Calculated properties

At the DFT (LDA) level, a neutral P(Al) center (site 2 of 3) in orthorhombic Al5InP6 (C222) (24-atom host supercell) shows a calculated widest gap near the Fermi level of 0.374 eV and a calculated gap between filled and empty levels of 0.000 eV.